Simulation summary

Compound & Symmetry & System & Functional & Surface ionization energy [eV] \\
\hline
Ag2GeO3 & P212121 & (001) surface, ending in Ag over O, from the bulk band edges & HSE06 & 7.08 \\